Calculated properties

At the r²SCAN level, SrSn(PO4)2 [P-3, No. 147] shows a me* (∥ ab) of 0.65 m_0 and a conduction-band effective mass along c of 0.62 m_0.